Calculated properties

In2GaAlSb3As (space group P1) by r2SCAN+SOC (remark: doubtful: it includes the strain energy of another functional's geometry) → mixing enthalpy with respect to I-4 In2GaAlAs4 and I-4 In2GaAlSb4 13.39 meV per atom